1. FeNi₅ [#65]: MACE-MPA-0 (machine-learned potential) cell volume (Z = 2) 133.0 Å³
2. TaNb₂AsBi₂ [#44]: r2SCAN0 cell volume (Z = 4) 496.1 Å³, volume per atom 20.67 Å³
3. VB₄ [#12]: GAM cell volume (Z = 2) 74.84 Å³, volume per atom 7.484 Å³
4. KGeH₃ [#11]: PET-MAD-S 1.6 (machine-learned potential) cell volume 173.6 Å³, number of atoms in the cell 10
5. Y₃InN₂ [#194]: r2SCAN cell volume 227.4 Å³, number of atoms in the cell 12, volume per atom 18.95 Å³
6. AcRu₂In₂B [#63]: r2SCAN cell volume 468.5 Å³, number of atoms in the cell 24
7. Mn₃Ge [#194]: PBEsol cell volume (Z = 2) 91.98 Å³
8. YRhTiO₅ [#15]: r2SCAN cell volume 397.1 Å³, number of atoms in the cell 32
9. SnGe₆Se₃Te₄ [#160]: rev-vdW-DF2 cell volume (hexagonal axes, Z = 3) 1098 Å³
10. HgCdS₂ [#166]: r2SCAN+rVV10 cell volume (hexagonal axes) 311.4 Å³, number of atoms in the cell 12, volume per atom 25.95 Å³
11. LiAsF6 [R-3]: r2SCAN cell volume (hexagonal axes, Z = 3) 276.2 Å³, volume per atom 11.51 Å³
12. Rb₅KI₆ [#12]: r2SCAN+rVV10 cell volume 1145 Å³, number of formula units Z 2
13. ZrGaCd₂ [#139]: PBEsol cell volume 155.6 Å³, number of atoms in the cell 8, volume per atom 19.45 Å³
14. HfZr₃Ni₇Ge₆ [#166]: SevenNet-l3i5 (machine-learned potential) cell volume (hexagonal axes, Z = 3) 729.7 Å³, volume per atom 14.31 Å³
15. Ta₂Nb₃Ti₂ [#166]: rVV10 cell volume (hexagonal axes) 380.3 Å³, number of formula units Z 3
16. SrSnS₂ [#14]: r2SCAN+rVV10 cell volume 416.0 Å³, number of formula units Z 4
17. Pd6Pt [C2/m]: GFN1-xTB (tight binding) cell volume 224.6 Å³, number of atoms in the cell 14, volume per atom 16.04 Å³
18. Sr₃Ni₄As₄ [#71]: r2SCAN cell volume 425.9 Å³, number of formula units Z 2
19. GaO [#71]: r2SCAN+rVV10 cell volume (Z = 4) 105.9 Å³, volume per atom 13.24 Å³
20. GeSiO4 [Cmmm]: r2SCAN cell volume 102.3 Å³, number of formula units Z 2, volume per atom 8.526 Å³
21. LiF₂H [#166]: revTPSS cell volume (hexagonal axes, 12 atoms) 100.4 Å³, volume per atom 8.364 Å³
22. Nb₃Mo₃Co₇ [#160]: MACE-MPA-0 (machine-learned potential) cell volume (hexagonal axes) 512.4 Å³, number of formula units Z 3, volume per atom 13.14 Å³
23. RhCu₇ [#225]: r2SCAN+rVV10 cell volume (32 atoms) 373.7 Å³, volume per atom 11.68 Å³
24. Ca2PbF6 [P-6]: HSE06 cell volume 120.3 Å³, number of atoms in the cell 9
25. Hf3V3C5N [P4/mmm]: HSE12 (remark: doubtful) cell volume 130.6 Å³, number of atoms in the cell 12
26. Mg₃Se₂S [#9]: r2SCAN cell volume 598.1 Å³, number of formula units Z 4
27. FeSn(BO₃)₂ [#148]: r2SCAN+U cell volume (hexagonal axes, Z = 3) 296.1 Å³
28. PrIrCoP₂ [#154]: PBE cell volume (15 atoms) 258.4 Å³
29. MnCoB₄ [#25]: MACE-MPA-0 (machine-learned potential) (remark: doubtful: it relaxed to a cell whose proportions differ from the given one's by over 8%) cell volume 45.41 Å³, number of formula units Z 1
30. K₂TaNbS₆ [#123]: SevenNet-0 (machine-learned potential) cell volume (10 atoms) 227.7 Å³
31. Li6VSbO8 [P2]: PBEsol cell volume 143.1 Å³, number of formula units Z 1, volume per atom 8.941 Å³
32. Cd₂TeSe [#122]: r2SCAN cell volume 509.3 Å³, number of formula units Z 4